First-principles data

According to r²SCAN+U, BiFe2InO6 (space group R3) has a S_vib at 50 K of 16 J/(mol K), a S_vib at 100 K of 55 J/(mol K), a S_vib at 200 K of 141 J/(mol K), a S_vib at 298 K of 215 J/(mol K), a S_vib at 600 K of 370 J/(mol K) and a S_vib at 1000 K of 493 J/(mol K).
According to r²SCAN+U, Ca2BiMnO6 (space group Cmc21) has a S_vib at 50 K of 19 J/(mol K), a S_vib at 100 K of 62 J/(mol K), a S_vib at 200 K of 152 J/(mol K), a S_vib at 298 K of 224 J/(mol K), a S_vib at 600 K of 376 J/(mol K) and a S_vib at 1000 K of 498 J/(mol K).
At the DFT (r2SCAN) level, Y2B3C2 (space group Cmmm) shows a S_vib at 50 K of 4.2 J/(mol K), a S_vib at 100 K of 21.7 J/(mol K), a S_vib at 200 K of 66.5 J/(mol K), a S_vib at 298 K of 108.5 J/(mol K), a S_vib at 600 K of 204.4 J/(mol K) and a S_vib at 1000 K of 286.3 J/(mol K).
According to DFT (r2SCAN), RbNbO(AsO4)Cl (space group P4/nmm) has a S_vib at 50 K of 33.3 J/(mol K), a S_vib at 100 K of 86.4 J/(mol K), a S_vib at 200 K of 172.8 J/(mol K), a S_vib at 298 K of 237.6 J/(mol K), a S_vib at 600 K of 371.7 J/(mol K) and a S_vib at 1000 K of 479.7 J/(mol K).